Computed values

monoclinic WReSe4 (space group Cm), freestanding sheet, number of layers: 3; optB88-vdW; energy of cleavage 0.42 J m-2
hexagonal Ba3GeN3H (space group P-6m2); HSE06; volume per atom 19.2 Å3/atom
hexagonal Mn(OH)3 (manganic hydroxide) (space group P63); r²SCAN+rVV10; density ρ 3.43 g/cm³; E_compound − E_competing phases 28 meV/atom; cohesive energy 4.15 eV/atom; DOS at EF 0.06 per eV per atom
tetragonal MoGeSi (space group P4/nmm); r2SCAN; ΔHf -0.27 eV/atom
trigonal Lu2SiBr2 (space group P-3m1); HSE06+D3; computed direct band gap 0.83 eV; density ρ 6.79 g/cm³; E_compound − E_competing phases 21 meV/atom
Na3Li3Bi2 (space group P-6m2), Te substituting for Bi (next to 2 Li and 9 Na), 1 in 6; revPBE+D3(BJ); computed largest energy gap near the Fermi level 0.269 eV; computed electronic gap between occupied and empty levels 0.000 eV
monoclinic Hg3BrF5 (space group Cm); r²SCAN with spin-orbit coupling; valence-band-edge spin splitting calculated with r²SCAN 74 meV; valence-band-edge Rashba constant calculated with r²SCAN 0.51 eV Å; r2SCAN share of the spin texture along one axis near the VBM 99 %; overall uniaxial spin fraction at the valence band maximum in r²SCAN 99 %; r²SCAN spin-splitting energy ΔE at the CBM 2 meV
hexagonal ZrSiC2 (space group P63mc), (0001) plane strained biaxially by -1%; revPBE; hole eff. mass (directional harmonic avg.) 0.626 m₀